Calculated properties

[r2SCAN+rVV10] C16H14N2O4S (P-1): computed least direct gap = 2.36 eV
[HSE06] ThHfCl8 (I-4m2), biaxially strained by +1.5% in the (110) plane, cell otherwise fixed: computed smallest direct gap = 4.684 eV
[r2SCAN with HSE06 band edges] CaF2 (Pnma), substitutional Sc on the Ca site (Sc_Ca): transition level above valence band (+1/0) = 7.84 eV, transition level below conduction band (+1/0) = 2.18 eV, transition level above valence band (0/-1) = 9.30 eV, transition level below conduction band (0/-1) = 0.72 eV, transition level above valence band (-1/-2) = 9.91 eV
[r2SCAN] TaEu2CaO6 (P21/c): sizes of spin moments (with spin-orbit coupling, Eu) = 6.30 μB
[r2SCAN] Y5Ge2O12 (C2/m): bulk modulus = 168 GPa
[r2SCAN] PdY3Si3 (Imm2): nearest neighbours (Pd–Si) = 2.33 Å, nearest neighbours (Si–Si) = 2.45 Å, nearest neighbours (Y–Si) = 2.96 Å
[HSE06] CaLaCoO4 (I4mm): computed band gap = 2.8 eV
[HSE06] GaIr2Mn (P4/mmm) (remark: without LO-TO splitting): highest zone-center phonon = 276 cm-1
[r2SCAN] Pt3Ni2La (P6/mmm): elastic constant (C11) = 268 GPa, elastic constant (C13) = 117 GPa, elastic constant (C33) = 309 GPa, elastic constant (C44) = 77.2 GPa
[WC] Mo2TiSi6 (C222) (remark: doubtful: it includes the strain energy of another functional's geometry): formation energy = -0.6 eV/atom
[r2SCAN shifted to the HSE06 gap] LiCu3ZrSe4 (P-43m): onset of direct absorption at 10 per μm = 3.47 eV, direct absorption at 589 nm = 0.00 per μm, efficiency of an ideal solar cell 0.5 μm thick by direct absorption = 5.2 %
[r2SCAN] Np2SrNa3S6 (C2/m): nearest neighbours (Np–S) = 2.69 Å, nearest neighbours (Na–S) = 2.87 Å, nearest neighbours (Sr–S) = 2.94 Å
[HSE06] InCo2Hf2 (P4/mbm), (1 0 0) facet, 10.6 Å thick layer (remark: doubtful: it includes the strain energy of another functional's geometry): surface energy = 2.0 J/m2
[r2SCAN+rVV10] BiErCl6 (C2): bulk modulus = 13 GPa
[r2SCAN] Gd2SrO4 (Pnma), neutral missing Gd atom (v_Gd), Wyckoff position 4c at (0.42, 0.25, 0.39), Gd-rich limit (remark: ends as Sr on Gd's site, 4.0 Å from a vacancy of Sr): change of net moment = 4 μB
[r2SCAN+rVV10] HgKRbSe (F-43m): energy above hull = 63 meV/atom, cohesive energy = 2.21 eV/atom, density = 5.21 g/cm³, formation energy with spin-orbit coupling = -0.900 eV/atom
[r2SCAN+rVV10] Al4Gd4O11 (Pm) (remark: without LO-TO splitting): highest zone-center phonon = 751 cm-1
[r2SCAN + spin-orbit coupling] CaZn3O4 (Amm2), holes: Seebeck coefficient at 600 K (doping 1e+18 per cm³) = 784 μV/K, Seebeck coefficient at 600 K (doping 1e+19 per cm³) = 586 μV/K, Seebeck coefficient at 600 K (doping 1e+20 per cm³) = 389 μV/K, Seebeck coefficient at 600 K (doping 1e+21 per cm³) = 202 μV/K
[r2SCAN+U] CoNiAc2O6 (R-3): field gradient Vzz (Ni) = 0.31 ×10²¹ V/m², field gradient's asymmetry (Ni) = 0.00, quadrupole coupling size (Ni) = 1.20 MHz, highest NQR line (Ni) = 0.598 MHz, field gradient Vzz (Co) = 12.0 ×10²¹ V/m², field gradient's asymmetry (Co) = 0.00
[r2SCAN] InPdPr (P-62m): plasma energy = 3.5 eV, root mean square Fermi speed = 0.31 ×10⁶ m/s, states of both spins at Fermi level = 1.16 per eV per atom, electron phonon coupling lambda = 1.11, transport electron phonon coupling = 0.96, phonon energy below which half of the transport coupling lies = 11 meV
[HSE06 + spin-orbit coupling] ZnCd2Se3 (Imm2), conduction-band electrons: Seebeck coefficient at 600 K (doping 1e+18 per cm³) = -314 μV/K, Seebeck coefficient at 600 K (doping 1e+19 per cm³) = -139 μV/K, Seebeck coefficient at 600 K (doping 1e+20 per cm³) = -42 μV/K
[r2SCAN] PdSi6 (Cm): formation energy = -0.1 eV/atom
[r2SCAN+rVV10] a-In2O3-SnO2-ZrO2 (37 mol% In2O3 and 20.5 mol% ZrO2, balance SnO2) (remark: a learned potential made the glass; this method failed its lab check; its conductivities tend to be low): Allen-Feldman thermal conductivity at 300 K = 0.828 W/(m K), thermal diffusivity at 300 K = 0.336 mm²/s
[LDA] Ba2HFBr2 (P-4m2): mean electronic relative permittivity = 3.707, long-wavelength refractive index (mean over directions) = 1.925, birefringence (extraordinary less ordinary index) = -0.005